First-principles data

## orthorhombic Cu7Zn2Ga2 in Imm2
MACE-MPA-0 (machine-learned potential) results
unit cell volume (22 atoms): 292.8 Å³

## monoclinic LaRuSi2 in P21/m
PET-MAD-S 1.6 (machine-learned potential) results
volume of the unit cell (Z = 2): 152.5 Å³

## rhombohedral Ti36N43 in R3
DFT-r2SCAN results
cell volume V (hexagonal axes): 2410 Å³
number of formula units Z: 3

## tetragonal Sb2Te2I in I4/mmm
optB86b-vdW results
unit cell volume: 351.8 Å³
number of atoms in the cell: 10
volume per atom: 35.18 Å³

## trigonal Fe4GaSb in P3m1
r2SCAN+rVV10 results
conventional cell volume: 80.34 Å³
number of formula units Z: 1

## monoclinic Co2Ga4O9 in C2/m
DFT-r2SCAN results
volume of the unit cell (60 atoms): 598.2 Å³

## tetragonal CoAl3 in P4/mmm
PET-OMat-S (machine-learned potential) results
volume of the unit cell (4 atoms): 56.90 Å³

## tetragonal LaPtSn3 in I4mm
r2SCAN+SOC results
cell volume V (Z = 2): 257.6 Å³

## CuNbO3 in R-3c
DFT-PBE results
unit cell volume (hexagonal axes): 342.5 Å³
number of formula units Z: 6
volume per atom: 11.42 Å³

## Ti2IrAl8 in P4/mmm
r2SCAN+D3(BJ)-ATM results
volume of the unit cell: 173.4 Å³
number of formula units Z: 1

## zinc-blende AlN
DFT-PBE results
conventional cell volume (Z = 4): 85.84 Å³

## rhombohedral Sr7CaAs4 in R3m
DFT-HSE06 results
conventional cell volume (hexagonal axes): 1594 Å³
number of formula units Z: 3